Simulation summary

With r2SCAN+rVV10 shifted to the HSE06 gap, we obtain for Cs3Rb2NaCl6 [C2/m] a static index of refraction (electronic only) of 1.58, an electronic dielectric constant of 2.50, a refractive index at 589 nm of 1.60, a long-wavelength birefringence of 0.003, a refractive-index anisotropy at 589 nm of 0.003 and an Abbe no. of 49. With DFT-r2SCAN, we obtain for Hf6TiSb2 [P-62m] a reflectance at 450 nm of 48 %, a reflectance at 550 nm of 56 %, a reflectance at 633 nm of 56 % and a reflectance at 650 nm of 55 %. With PET-OMat-S (machine-learned potential), we obtain for GaSiO3 [P-31m] a mean atomic volume of 11.8 A^3/atom. Calculations on the ZnGeP2(110) (I-42d)/CuGaSe2(110) (I-42d) heterojunction with r2SCAN+rVV10 with HSE06 band edges (remark: not checked against measurements) yield a VBO (ZnGeP2 − CuGaSe2) of -0.03 eV and a CBO (ZnGeP2 − CuGaSe2) of 0.48 eV. With DFT-PBEsol, we obtain for Au2HgSiS2Se2 [C2] a lowest Γ-point phonon frequency excluding acoustic modes (imaginary reported as negative) of 34.35 cm⁻¹, a mean clamped-ion dielectric constant of 9.975 and an isotropically averaged refractive index n(λ → ∞) of 3.158. Calculations on MgAl2TiO6 [R3] (-1.2% uniaxial strain along [0001]) with MACE-MPA-0 (machine-learned potential) yield a lowest Γ-point phonon frequency excluding acoustic modes (imaginary reported as negative) of 228.7 cm⁻¹. Calculations on Sr6NiIr [C2/m] with r2SCAN+rVV10 yield a J_s of 0.003 T and a spin polarisation P(E_F) of -2 %. Calculations on Li2YCl5 [Cmcm] with DFT-HSE06 yield a calculated E_gap of 5.72 eV. With DFT-r2SCAN, we obtain for ZnGeO3 [Amm2] a calculated smallest direct band-gap energy E_g,dir of 2.03 eV. With DFT-HSE06, we obtain for Bi4AlGe4O14(AsO4) [P-1] a mean atomic volume of 15.3 A^3/atom. Calculations on PdGeSe3 [C2/m] with r2SCAN+rVV10 shifted to the HSE06 gap yield a static index of refraction (electronic only) of 3.04, an electronic dielectric constant of 9.23, a refractive index at 589 nm of 3.75, a long-wavelength birefringence of 0.482, a refractive-index anisotropy at 589 nm of 0.858 and a direct-transition absorption onset at α = 1 × 10⁴ cm⁻¹ of 1.86 eV. Calculations on MnIr2 [Cmcm] with DFT-r2SCAN yield a net spin moment of 0.00 Bohr magnetons per atom. Calculations on antisite Mg on the Ag sublattice in Ag2MgGeO4 [I-4] (position 2a, x/a = 0, y/b = 0, z/c = 0) with r2SCAN with HSE06 band edges (remark: further charges may be stable) yield a donor ionization energy (1+/0) of 0.05 eV. Calculations on BaFe2C2 [I4/mmm] (under biaxial strain of -1.5% in the (001) plane) with DFT-r2SCAN yield a density of states within about 0.2 eV of the Fermi energy of 0.753 states/eV per atom, an E_strain of 6.988 meV per atom and a half-trace of the in-plane stress tensor (compression negative) of -5.171 GPa. With DFT-r2SCAN, we obtain for Sc4CuAl3 [P4/mmm] an absorption cross section per unit volume of a small sphere in water from 400 to 700 nm of 16 μm²/μm³ and an absorption cross section per unit volume of a small sphere in water from 700 to 1350 nm of 5.1 μm²/μm³. With DFT-r2SCAN, we obtain for La4Si3GeO14 [Pm] a hole effective mass m_h* harmonically averaged over directions of 2.082 m0. With HSE06 with spin–orbit coupling, we obtain for In0.0625Al0.9375As/InAs on InP(001) a CBO (InAs − In0.0625Al0.9375As) of -0.847 eV, a VBO (In0.0625Al0.9375As − InAs) of -0.494 eV, a calculated band gap E_g of In0.0625Al0.9375As of 1.660 eV and a calculated band gap E_g of InAs of 0.319 eV. Calculations on the NbS2/monolayer GeSe contact with r2SCAN+rVV10 yield a rigid work of separation of 0.441 J m-2, an interlayer spacing at the contact of 3.039 Å, a WF of the contact of 6.281 eV and a vacuum level (VL) shift due to the added sheet of -1.053 eV. Calculations on K2SbF5 [Cmcm] with DFT-r2SCAN yield a shortest Sb–F distance of 1.96 Å and a shortest K–F distance of 2.59 Å. With r2SCAN+rVV10, we obtain for CuAu2InTe4 [I-42m] a 3d-projected local density of states at the Fermi level per eV per copper atom of 0.30, a 5d-projected local density of states at the Fermi level per eV per gold atom of 0.38, a 5s-projected local density of states at the Fermi level per eV per indium atom of 0.019, a 5p-projected local density of states at the Fermi level per eV per indium atom of 0.078, a 5s-projected local density of states at the Fermi level per eV per tellurium atom of 0.011 and a 5p-projected local density of states at the Fermi level per eV per tellurium atom of 0.76. With DFT-HSE06, we obtain for Be on C's site in C [Fd-3m] (remark: shallow levels aren't counted) a maximum stable charge of 1 e and a lowest charge at which the defect is stable of -2 e. Calculations on Ta2PdSe4S2 [C2/m] with r2SCAN+rVV10 yield a S 3p-band center vs. E_F (occupied states) of -3.76 eV. Calculations on Pr6RuBr10 [P-1] with DFT-HSE06 (remark: 4f moments left out) yield a largest absolute integrated magnetization in any Ru atomic sphere of 0.23 Bohr magnetons and a largest absolute integrated magnetization in any Pr atomic sphere of 0.10 Bohr magnetons. Calculations on ordered Zr0.5Ti0.5N [P4/mmm] with DFT-r2SCAN yield a wavelength of the dip in reflectivity of 420 nm and a dip reflectance of 10 %.